At the r2SCAN+rVV10 level, monoclinic At1 Cl5 Rb6 (C2/m) shows an energy of formation of -2.1 eV/atom.
At the LDA level, monoclinic O7 Sc1 Ti2 Y1 (C2) (remark: doubtful: it includes the strain energy of another functional's geometry) shows an energy of formation of -3.6 eV/atom.
According to r²SCAN, triclinic K1 P2 S6 Y1 (P-1) has an energy of formation of -1.1 eV/atom.
At the r2SCAN+rVV10 level, Ge4Te3Se4 (P-3) shows an energy of formation of -0.1 eV/atom.
According to r2SCAN+rVV10, rhombohedral Se8 Tl3 U3 V1 (R-3m) has an energy of formation of -1.2 eV/atom.
According to PET-MAD-S 1.6 (machine-learned potential), trigonal F6 Ga1 Sn1 Tl1 (P3) has an energy of formation of -2.5 eV/atom.
At the r²SCAN level, tetragonal Ca2 Hg1 Mg1 S4 (I-42m) shows an energy of formation of -1.5 eV/atom.
According to r²SCAN, cubic Ga1 Nb1 Pt1 (F-43m) has an energy of formation of -0.7 eV/atom.
According to r²SCAN, MgTaPd2 (P4/mmm) has an energy of formation of -0.5 eV/atom.
According to HSE06, cubic Gd2 O12 W3 (Ia-3d) has an energy of formation of -2.6 eV/atom. Experimentally, Gd2 O12 W3 (C2/c) has a formation enthalpy of -4607 kJ/mol (298 K).
At the HSE06 level, tetragonal Nb3 Ni8 Rh4 W1 (I4/mmm) shows an energy of formation of -0.3 eV/atom.
According to r²SCAN, hexagonal Hf6 Ni1 Sb2 (P-62m) has an energy of formation of -0.6 eV/atom.
At the HSE06 level, tetragonal Mg1 Ni5 Sn1 (P4/mmm) shows an energy of formation of 0.0 eV/atom.
According to r²SCAN, Ca2Au3In (Fmmm) has an energy of formation of -0.7 eV/atom.
According to r²SCAN, tetragonal Al12 Fe1 Hf3 (P4/mmm) has an energy of formation of -0.3 eV/atom.
At the optB86b-vdW level, cubic Pr1 Pt2 (Fd-3m) shows an energy of formation of -1.0 eV/atom.